DFT results

ordered Cs0.5Rb0.5Au in Fm-3m
functional: PBE
unit cell volume (16 atoms): 634.7 Å³

CaO3V in C2/m
functional: r2SCAN
unit cell volume: 213.6 Å³
number of formula units Z: 4

BBa3C25F5La in P3
functional: r2SCAN
unit cell volume (Z = 1): 410.2 Å³
volume per atom: 11.72 Å³

(H3O)Hg(HF)F3 in P-3m1
functional: r2SCAN+rVV10
unit cell volume: 234.0 Å³
number of atoms in the cell: 20